Calculations on a dilute Cr solute in CrPt11Ge24 (P2/m) with r2SCAN meta-GGA yield a dissolution energy of the dopant of 0.62 eV, an enthalpy of solution of the dopant at saturation of 0.64 eV, a dopant relaxation volume of 1.1 Å³ and a solute-vacancy binding energy of 0.37 eV. With r2SCAN meta-GGA, we obtain for a single manganese impurity atom in Mn1 Si15 Ta48 (P1, #1) (remark: with the Mn on Ta) a dissolution energy of the dopant of 0.72 eV, an enthalpy of solution of the dopant at saturation of 0.89 eV, a dopant relaxation volume of -3.1 Å³ and a solute-vacancy binding energy of 0.38 eV.